{"compound": "MgPtAl5", "space_group": "P4/mmm", "method": "MACE-MPA-0 (machine-learned potential)", "volume of the conventional unit cell (Z = 1) [Å³]": 122.3}
{"compound": "Li₂MgCl₄", "space_group": "I4̄2m", "method": "HSEsol", "unit cell volume (14 atoms) [Å³]": 330.4, "volume per atom [Å³]": 23.60}
{"compound": "B₂Al₅P₇", "space_group": "R3m", "method": "GFN1-xTB (tight binding)", "volume of the conventional unit cell (hexagonal axes) [Å³]": 790.9, "number of atoms in the cell": 42}
{"compound": "orthorhombic CrVO4", "space_group": "Cmcm", "method": "DFT (LDA)", "volume of the conventional unit cell (24 atoms) [Å³]": 263.0}
{"compound": "LiCuBeSnS4", "space_group": "Pc", "method": "DFT-HSE06", "volume of the unit cell (16 atoms) [Å³]": 305.4}
{"compound": "Ta₂MoN₃", "space_group": "R32", "method": "TPSS", "unit-cell volume (hexagonal axes, 18 atoms) [Å³]": 192.0}
{"compound": "Ge4SeS3", "space_group": "P-1", "method": "r²SCAN+D4", "volume of the conventional unit cell [Å³]": 351.4, "number of formula units Z": 2, "volume per atom [Å³]": 21.96}
{"compound": "TiBe₂ZnGe₂", "space_group": "P4mm", "method": "r²SCAN+rVV10", "volume of the unit cell [Å³]": 81.90, "number of formula units Z": 1}
{"compound": "Ti₂Ag", "space_group": "I4/mmm", "method": "r²SCAN+D4", "unit cell volume [Å³]": 101.7, "number of formula units Z": 2}
{"compound": "Hg5S4Se", "space_group": "I-4m2", "method": "PET-OMat-S (machine-learned potential)", "unit cell volume [Å³]": 554.5, "number of formula units Z": 2}
{"compound": "LaGaTe3", "space_group": "P3m1", "method": "RPBE+D3", "volume of the unit cell (5 atoms) [Å³]": 180.9, "volume per atom [Å³]": 36.18}
{"compound": "Sc₃PbC", "space_group": "Pm3̄m", "method": "PET-MAD-S 1.6 (machine-learned potential)", "cell volume (Z = 1) [Å³]": 94.03}
{"compound": "C₄H₈N₁₀O₂", "space_group": "P1̄", "method": "r²SCAN+rVV10", "unit cell volume [Å³]": 428.2, "number of atoms in the cell": 48}
{"compound": "rock-salt ScSb", "space_group": "Fm-3m", "method": "r²SCAN-L", "unit cell volume (8 atoms) [Å³]": 202.7, "volume per atom [Å³]": 25.34}
{"compound": "Cr₂NbWO₈", "space_group": "P2", "method": "DFT-r2SCAN", "conventional cell volume [Å³]": 127.7, "number of formula units Z": 1}
{"compound": "LaAg₃Sb₂", "space_group": "P3̄m1", "method": "DFT-PBEsol", "volume of the unit cell [Å³]": 136.4, "number of atoms in the cell": 6}
{"compound": "2H-BaMnO₃", "space_group": "P6₃/mmc", "method": "PBE+U", "cell volume (10 atoms) [Å³]": 141.5}
{"compound": "TiRuCoAl", "space_group": "Pmmm", "method": "DFT-PBEsol", "unit cell volume (4 atoms) [Å³]": 51.21}
{"compound": "Mg₂SnGeN₄", "space_group": "Pc", "method": "PET-OMAD-S (machine-learned potential)", "volume of the unit cell (16 atoms) [Å³]": 205.5}
{"compound": "BaTiAsPS₈", "space_group": "P3", "method": "DFT-HSE06", "volume of the unit cell (12 atoms) [Å³]": 274.4}
{"compound": "CaCd2F6", "space_group": "P-3m1", "method": "DFT-r2SCAN", "conventional cell volume (Z = 1) [Å³]": 118.4}
{"compound": "B2 CoHf", "method": "LAK", "remark": "not the ground state", "volume of the conventional unit cell [Å³]": 33.40, "number of formula units Z": 1}
{"compound": "CaTaNO2", "space_group": "P4mm", "method": "DFT-HSE06", "volume of the conventional unit cell (5 atoms) [Å³]": 66.86}
{"compound": "MgHfZn₄", "space_group": "P6/mmm", "method": "r²SCAN+D3(BJ)-ATM", "unit cell volume (Z = 1) [Å³]": 97.72, "volume per atom [Å³]": 16.29}